crystal, space group, case, functional, remark, top zone-centre optical mode [1/cm]
C4Cr2SiV, "P3m1, #156", -, DFT (PBEsol), without LO-TO splitting, 765
CaK2MgSb2, "P-4m2, #115", -, r2SCAN+rVV10, without LO-TO splitting, 230
GeSn, "P-6m2, #187", -, HISS, without LO-TO splitting, 271
CaO3Sr2, "P-3m1, #164", "(0001) plane strained biaxially by +1%, remaining dimensions unchanged", DFT (r2SCAN), without LO-TO splitting, 466